Simulation summary

ZrCl (No. 164) / r²SCAN+rVV10 / Cl quadrupolar coupling constant C_Q (absolute value): 3.19 MHz / highest Cl NQR frequency: 1.59 MHz
TiZn (No. 51) / r²SCAN / Zn quadrupolar coupling constant C_Q (absolute value): 6.04 MHz / highest Zn NQR frequency: 1.72 MHz
LiCuVO4 (Imma) / r²SCAN+U / Cu quadrupolar coupling constant C_Q (absolute value): 95.1 MHz / highest Cu NQR frequency: 47.5 MHz / V_zz at the V nucleus: -1.35 ×10²¹ V/m² / EFG asymmetry parameter η at the V site: 0.39 / V quadrupolar coupling constant C_Q (absolute value): 1.69 MHz / highest V NQR frequency: 0.357 MHz
Cs₂YbMgAs₂ (No. 115) / r²SCAN+rVV10 / Mg quadrupolar coupling constant C_Q (absolute value): 5.11 MHz / highest Mg NQR frequency: 1.53 MHz / V_zz at the As nucleus: -11.3 ×10²¹ V/m² / EFG asymmetry parameter η at the As site: 0.70 / As quadrupolar coupling constant C_Q (absolute value): 84.6 MHz / highest As NQR frequency: 45.7 MHz
C₁₄H₁₈BrNO₃S (No. 2) / r²SCAN+rVV10 / S quadrupolar coupling constant C_Q (absolute value): 7.09 MHz / highest S NQR frequency: 3.55 MHz / V_zz at the Br nucleus: 71.4 ×10²¹ V/m² / EFG asymmetry parameter η at the Br site: 0.03 / Br quadrupolar coupling constant C_Q (absolute value): 533 MHz / highest Br NQR frequency: 267 MHz
BaMg₂NiIn (No. 123) / r²SCAN / In quadrupolar coupling constant C_Q (absolute value): 430 MHz / highest In NQR frequency: 71.7 MHz
RuIr₂Cu (No. 123) / r²SCAN / Cu quadrupolar coupling constant C_Q (absolute value): 4.29 MHz / highest Cu NQR frequency: 2.14 MHz
Sr₃VN₃ (No. 176) / r²SCAN / V quadrupolar coupling constant C_Q (absolute value): 16.2 MHz / highest V NQR frequency: 3.47 MHz / V_zz at the N nucleus: 2.80 ×10²¹ V/m² / EFG asymmetry parameter η at the N site: 0.76 / N quadrupolar coupling constant C_Q (absolute value): 1.38 MHz / highest N NQR frequency: 1.30 MHz
ScMg₂Pt (No. 63) / r²SCAN / Mg quadrupolar coupling constant C_Q (absolute value): 6.96 MHz / highest Mg NQR frequency: 1.90 MHz
CdAtBr (P21/m) / r²SCAN+rVV10 / Br quadrupolar coupling constant C_Q (absolute value): 45.9 MHz / highest Br NQR frequency: 23.8 MHz
LaHfSn₃ (No. 194) / r²SCAN / Hf quadrupolar coupling constant C_Q (absolute value): 1562 MHz / highest Hf NQR frequency: 335 MHz / V_zz at the Sn nucleus: 6.82 ×10²¹ V/m² / EFG asymmetry parameter η at the Sn site: 1
DyAsS (Pnma) / r²SCAN / S quadrupolar coupling constant C_Q (absolute value): 4.38 MHz / highest S NQR frequency: 2.20 MHz
ScSbO₄ (No. 65) / r²SCAN / Sb quadrupolar coupling constant C_Q (absolute value): 161 MHz / highest Sb NQR frequency: 43.0 MHz
Ta₅B₂As (No. 140) / r²SCAN / As quadrupolar coupling constant C_Q (absolute value): 52.9 MHz / highest As NQR frequency: 26.5 MHz
Rb3Zn2CoF9 (P-3m1) / r²SCAN+U / Co quadrupolar coupling constant C_Q (absolute value): 92.1 MHz / highest Co NQR frequency: 19.7 MHz
CrCo2Ni (R-3m) / r²SCAN / Ni quadrupolar coupling constant C_Q (absolute value): 11.2 MHz / highest Ni NQR frequency: 5.60 MHz
La₂Cu₃ZnAl₄ (No. 115) / r²SCAN / Zn quadrupolar coupling constant C_Q (absolute value): 11.6 MHz / highest Zn NQR frequency: 3.47 MHz
Sc₂Ni₉In (No. 166) / r²SCAN / In quadrupolar coupling constant C_Q (absolute value): 200 MHz / highest In NQR frequency: 33.4 MHz
Ba₂CoIr₃O₁₂ (No. 12) / r²SCAN+U / Co quadrupolar coupling constant C_Q (absolute value): 131 MHz / highest Co NQR frequency: 25.6 MHz
Na₂Hf(BO₃)₂ (No. 148) / r²SCAN / Hf quadrupolar coupling constant C_Q (absolute value): 606 MHz / highest Hf NQR frequency: 130 MHz / V_zz at the B nucleus: 2.77 ×10²¹ V/m² / EFG asymmetry parameter η at the B site: 0.00 / B quadrupolar coupling constant C_Q (absolute value): 2.72 MHz / highest B NQR frequency: 1.36 MHz
Sc₄Hf₂Zr (No. 71) / r²SCAN / Zr quadrupolar coupling constant C_Q (absolute value): 25.1 MHz / highest Zr NQR frequency: 6.72 MHz
CaMgCu (Cmcm) / r²SCAN / Mg quadrupolar coupling constant C_Q (absolute value): 7.19 MHz / highest Mg NQR frequency: 2.15 MHz / V_zz at the Cu nucleus: 1.78 ×10²¹ V/m² / EFG asymmetry parameter η at the Cu site: 0.47 / Cu quadrupolar coupling constant C_Q (absolute value): 9.47 MHz / highest Cu NQR frequency: 4.91 MHz
Ca₂Pd₄Sn₃Bi (No. 115) / r²SCAN / Bi quadrupolar coupling constant C_Q (absolute value): 383 MHz / highest Bi NQR frequency: 63.8 MHz
KAuBr₂ (No. 166) / r²SCAN+rVV10 / Br quadrupolar coupling constant C_Q (absolute value): 257 MHz / highest Br NQR frequency: 129 MHz
C6H4CrErNO6 (P212121) / r²SCAN+rVV10 / Cr quadrupolar coupling constant C_Q (absolute value): 13.5 MHz / highest Cr NQR frequency: 7.11 MHz
BaAlSiH (P3m1) / r²SCAN / H quadrupolar coupling constant C_Q (absolute value): 0.034 MHz / highest H NQR frequency: 0.026 MHz
Sc₂TaRh₅B₂ (No. 127) / r²SCAN / Ta quadrupolar coupling constant C_Q (absolute value): 141 MHz / highest Ta NQR frequency: 30.3 MHz / V_zz at the B nucleus: -0.40 ×10²¹ V/m² / EFG asymmetry parameter η at the B site: 0.10 / B quadrupolar coupling constant C_Q (absolute value): 0.395 MHz / highest B NQR frequency: 0.198 MHz
Ca₂Ni₄GaAs₃ (No. 115) / r²SCAN / Ga quadrupolar coupling constant C_Q (absolute value): 32.3 MHz / highest Ga NQR frequency: 16.1 MHz
Sc5RuGa2 (Pbam) / r²SCAN / Ga quadrupolar coupling constant C_Q (absolute value): 33.5 MHz / highest Ga NQR frequency: 16.7 MHz
SrNiIrZn (R3m) / r²SCAN / Ni quadrupolar coupling constant C_Q (absolute value): 29.3 MHz / highest Ni NQR frequency: 14.7 MHz / V_zz at the Zn nucleus: 10.3 ×10²¹ V/m² / EFG asymmetry parameter η at the Zn site: 0.00 / Zn quadrupolar coupling constant C_Q (absolute value): 30.5 MHz / highest Zn NQR frequency: 9.14 MHz
Sc3IrGa3Si2 (P-62m) / r²SCAN / Ga quadrupolar coupling constant C_Q (absolute value): 33.8 MHz / highest Ga NQR frequency: 17.5 MHz / V_zz at the Si nucleus: -2.72 ×10²¹ V/m² / EFG asymmetry parameter η at the Si site: 0.00
HfVB₄ (No. 191) / r²SCAN / V quadrupolar coupling constant C_Q (absolute value): 0.482 MHz / highest V NQR frequency: 0.103 MHz / V_zz at the B nucleus: 0.19 ×10²¹ V/m² / EFG asymmetry parameter η at the B site: 0.00 / B quadrupolar coupling constant C_Q (absolute value): 0.189 MHz / highest B NQR frequency: 0.094 MHz